First-principles data

| formula | symmetry | method | result |
|---|---|---|---|
| trigonal Bi2Sn2Se5 | P-3m1, trigonal | HSE06+D3 | cell volume V (Z = 1) 240.2 Å³ |
| BeCd3S2Te2 | R3m | MACE-MPA-0 (machine-learned potential) | cell volume V (hexagonal axes, Z = 3) 666.2 Å³ |
| tetragonal Al2S2Se | I4_1md, tetragonal | optB88-vdW | cell volume V (Z = 4) 485.9 Å³; volume per atom 24.30 Å³ |
| orthorhombic SrCaSnO4 | Cmcm, orthorhombic | rigid-ion Morse (force field) | cell volume V (Z = 4) 402.5 Å³ |
| cubic Gd12Mn6Sn | Im-3, cubic | PBE+U | cell volume V (Z = 2) 981.5 Å³ |
| 1T-titanium diselenide | - | LDA | cell volume V (Z = 1) 59.22 Å³ |
| Ni3Cu2 | R-3m | r²SCAN | cell volume V (hexagonal axes, 15 atoms) 162.8 Å³; volume per atom 10.86 Å³ |
| monoclinic MoNF | Pc, monoclinic | r²SCAN | cell volume V (12 atoms) 148.7 Å³ |
| AlNbCP | P3m1 | AM05 | cell volume V (Z = 1) 63.19 Å³ |
| hexagonal Mg4IrCuSn2 | P-6m2, hexagonal | rVV10 | cell volume V 160.1 Å³; number of atoms in the cell 8 |
| monoclinic Sr2BiSbO6 | C2/m, monoclinic | r2SCAN+D4 | cell volume V 293.4 Å³; number of formula units Z 2 |
| orthorhombic BaSbTe3 | P2_12_12_1, orthorhombic | HSEsol | cell volume V 1385 Å³; number of formula units Z 8 |